DFT results

BEEF-vdW gives C₃HfTa₂V (R3m) a density of states within about 0.2 eV of the Fermi level of 0.656 states/eV per atom.
r²SCAN gives CuGa5S8 (P-42m) (remark: signs depend on the cell's orientation) a Pockels coefficient (r41) of 2.37 pm/V and a Pockels coefficient (r63) of 1.65 pm/V.
r²SCAN predicts that AlFePtTi (F4̄3m) has a states at the Fermi level of 0.31 per eV per atom.
r²SCAN+rVV10 predicts that PbMgBr4 (P2/m) has a mean Bader basin volume (Pb) of 25.1 Å³, a mean Bader basin volume (Mg) of 6.1 Å³ and a mean Bader basin volume (Br) of 38.1 Å³.